{"formula": "BaIn2Se2Te2", "sg": "Cccm", "xc": "PET-MAD-S 1.6 (machine-learned potential)", "volume of the unit cell [Å³]": 999.0, "number of formula units Z": 4, "volume per atom [Å³]": 35.68}
{"formula": "Ti2PtAl3", "sg": "P63/mmc", "xc": "DFT (PBEsol)", "unit-cell volume (12 atoms) [Å³]": 184.6}